r2SCAN+rVV10 run on Cr₃TeSe₂ (P6₃/mmc) finished: theoretical band gap = 0.0 eV
HSE06 run on FrCsAgAlCl₆ (F4̄3m) finished: theoretical band gap = 3.8 eV
r2SCAN+rVV10 run on Y₆Ge₂PTe₃ (C2/m) finished: theoretical band gap = 0.0 eV
HSE06 run on C30H48O2 (P-1) finished: theoretical band gap = 3.8 eV
HSE06 run on Cs₂KCdF₆ (Fm3̄m) finished: theoretical band gap = 0.3 eV
HSE06 run on MgHfN₂ (I4₁/amd) finished: theoretical band gap = 1.8 eV
LDA run on Fe2Ge (P63/mmc) finished: theoretical band gap = 0.0 eV
r2SCAN+rVV10 run on HgSb₂Se₄ (C2/m) finished: theoretical band gap = 0.8 eV
HSE06 run on C₁₉H₁₄Cl₂O₃ (P2₁) finished: theoretical band gap = 4.4 eV
HSE12s run on TiSn₃S₅Se₃ (R3m), same cell size and shape as ZrSn₃S₅Se₃ finished: theoretical band gap = 1.0 eV
HSE06 run on YFeRhGe₂ (I4̄m2) finished: theoretical band gap = 0.0 eV
HSE06 run on KLiTlCl3 (P21/m) finished: theoretical band gap = 4.8 eV
HSE06 run on NaPuCl₆ (Fm3̄m) finished: theoretical band gap = 2.0 eV
HSE06 run on silicon monoselenide (Cmc2₁) finished: theoretical band gap = 0.9 eV
HSE06 run on NaLi₂CeBi₂ (P3̄m1) finished: theoretical band gap = 0.5 eV
HSE06 run on CaFe₀.₇₅Mg₀.₂₅Si₂O₆ (C2/c), random solid solution finished: theoretical band gap = 3.8 eV
r²SCAN run on Co2SnPb3 (Fmm2) finished: theoretical band gap = 0.0 eV
HSE06 run on GaAl₄P₂N₃ (C2) finished: theoretical band gap = 2.3 eV
r²SCAN run on rock-salt CrN (Fm-3m) finished: theoretical band gap = 0.3 eV
HSE06 run on FrK₂I₃ (P3̄m1) finished: theoretical band gap = 4.7 eV
HSE06 run on W₂VSi₆ (Fmmm) finished: theoretical band gap = 0.0 eV
HSE06 run on HgBeZn₂S₂Se₂ (P2), applied [001]–[010] shear of +3% finished: theoretical band gap = 2.1 eV
r²SCAN run on LaNiP (P6₃/mmc) finished: theoretical band gap = 0.0 eV
r²SCAN run on Chevrel-phase SmMo₆Se₈ (remark: 4f levels left out) finished: theoretical band gap = 0.0 eV [lab value: band gap = 0 eV (Chevrel phase, rhombohedral, a metal, no gap)]
r2SCAN+rVV10 run on K₂Ag₂TiTe₄ (C222) finished: theoretical band gap = 1.0 eV
HSE06 run on HfVO4 (P2/c) finished: theoretical band gap = 2.8 eV
MS-PBEl run on Ni₆Cu₂C (Fm3̄m) finished: theoretical band gap = 0.0 eV
r²SCAN run on TlSbF₄ (P2₁/c) finished: theoretical band gap = 4.4 eV
r²SCAN run on ZrTi₅Ga₃ (P6₃/mcm) finished: theoretical band gap = 0.0 eV
HSE06 run on K₃TlBi₂S₆ (C2/m) finished: theoretical band gap = 1.9 eV
PBEsol run on BaCu₂Al (R3̄m) finished: theoretical band gap = 0.0 eV
LDA run on Ga₈P₂As₄BiSb (I4̄2m) finished: theoretical band gap = 0.0 eV